Simulation summary

tungsten sulfoselenide [P-3m1]
functional: r2SCAN and r2SCAN+rVV10
clamped-ion dielectric permittivity ε(∞): 11.3
ionic dielectric constant: 0.08
refractive index: 3.36
birefringence Δn: 1.314
reflectivity below the band gap: 0.293
electronic polarizability volume: 10.7 Å³ per formula unit

MgTiV(PO4)3 [Cc]
functional: r2SCAN+U
bulk-to-shear modulus ratio: 2.30
longitudinal speed of sound: 8.35 km s⁻¹
shear wave velocity: 4.38 km s⁻¹
average sound velocity: 4.90 km s⁻¹
Debye temperature: 637 K
glass limit of κ_lat: 1.8 W/mK

Pb2HgO2Cl2 [C2/m], conduction electrons
functional: HSE06 with spin–orbit coupling
(S²σ/τ)_max at T = 300 K: 6.9 ×10¹⁰ W/(m K² s)
(S²σ/τ)_max at T = 600 K: 22 ×10¹⁰ W/(m K² s)
(S²σ/τ)_max at T = 900 K: 37 ×10¹⁰ W/(m K² s)

LaV(PO4)2 [C2]
functional: r2SCAN+U
n(La 5d) per atom summed over filled states: 1.0
VBM-referenced center of mass of the occupied La 5d partial DOS: -4.97 eV
n(La 4f) per atom summed over filled states: 0.2
VBM-referenced center of mass of the occupied La 4f partial DOS: -3.77 eV
n(V 3d) per atom summed over filled states: 3.1
VBM-referenced center of mass of the occupied V 3d partial DOS: -2.26 eV

BaAu2In2 [Pnma]
functional: r²SCAN
free-carrier plasma energy without interband screening: 3.56 eV
minimum Drude plasma frequency over polarization directions: 2.97 eV
lowest bulk plasmon energy: 10.27 eV
−ε1/ε2 at 633 nm: 0.85
solar absorptance of an opaque sample: 35 %
visible light transmittance of a 10 nm film: 39 %

La5Mo2O12 [P1], calculated at 300 K
functional: r2SCAN+U
frequency below which phonons contribute 50% of κL in 100 nm grains: 63 cm^-1
frequency below which phonons contribute 90% of κL in 100 nm grains: 160 cm^-1

a-Ge-Se-Te-Sb-Si (36.7 at.% Se, 14.3 at.% Te, 6 at.% Sb and 6 at.% Si, balance Ge)
functional: r2SCAN+D3
remark: a learned potential made the glass
form. energy: -0.100 eV per atom

Au2InTe [P4/mmm]
functional: r²SCAN
theoretical electronic band gap: 0.0 eV

Zr4NiSn [P4/mcc]
functional: r²SCAN
N(EF): 0.89 per eV per atom

TiMoN2 [Pnnm]
functional: PBEsol
lowest zone-centre optic mode frequency (negative when imaginary): 161.3 cm^-1

YGaSn2 [P4/mmm]
functional: r²SCAN
EFG Vzz (Sn): 14.3 ×10²¹ V/m²
asymmetry parameter of the electric field gradient at Sn: 0.53

ScRh7 [Fm-3m]
functional: r2SCAN, from the Fermi surface
mean intraband plasma frequency: 6.86 eV

TaMoRhPt [Pmmm]
functional: r²SCAN
stiffness coefficient c11: 385 GPa
stiffness coefficient c12: 260 GPa
stiffness coefficient c13: 185 GPa
stiffness coefficient c22: 391 GPa
stiffness coefficient c23: 184 GPa
stiffness coefficient c33: 477 GPa

In3SbS3 [Cm]
functional: r²SCAN
theoretical smallest valence-to-conduction band gap at the same k-point: 0.382 eV

AgPuBr4 [C2/m]
functional: r2SCAN+rVV10
ΔEf: -1.4 eV per atom

InSb [R3m], on the lattice of BiSb
functional: r²SCAN
density of electronic states g(E) within roughly 0.2 eV on either side of the Fermi level: 0.726 states/eV per atom
mean carrier speed at the Fermi energy: 8.340 10⁵ m/s